Simulation summary

According to r²SCAN, Mg3 O5 V2 [R-3m] has a volume of the unit cell (hexagonal axes, Z = 3) of 285.6 Å³.
At the HSE level, antiperovskite Mg₃NP shows a unit-cell volume (Z = 1) of 71.21 Å³.
According to r²SCAN, Hg1 S2 Se2 W2 [R-3m] has a unit cell volume (hexagonal axes) of 452.3 Å³, a number of atoms in the cell of 21 and a volume per atom of 21.54 Å³.
At the PET-OMat-S (machine-learned potential) level, tin ditelluride [Pa-3] shows a unit cell volume (12 atoms) of 444.6 Å³.
At the optB88-vdW level, Au3 Y1 Zr2 [P4/mmm] shows a unit-cell volume (Z = 1) of 124.9 Å³.
According to r²SCAN+D4, As1 Cl3 O2 [P2₁] has a unit cell volume of 266.8 Å³ and a number of formula units Z of 2.
At the r²SCAN+rVV10 level, Al1 La3 Si2 [Cmcm] shows a unit cell volume of 642.5 Å³ and a number of atoms in the cell of 24.
According to EAM (force field), Pd20Ag3Au [I4/mmm] has a conventional cell volume of 722.9 Å³ and a number of atoms in the cell of 48.
According to r²SCAN+rVV10, ordered Ta₁.₆Nb₀.₄Ge [C2/m] has a unit cell volume of 539.3 Å³ and a number of atoms in the cell of 30.
According to SevenNet-0 (machine-learned potential), As1 La3 P1 Se1 [C2/c] has a unit cell volume of 687.1 Å³, a number of atoms in the cell of 24 and a volume per atom of 28.63 Å³.
According to rigid-ion Morse (force field), Ge1 O7 Sr3 Ti1 [I4mm] has a unit cell volume (Z = 2) of 305.9 Å³.
According to r²SCAN+U, Zn3VO5 [C2] has a unit cell volume (144 atoms) of 1499 Å³.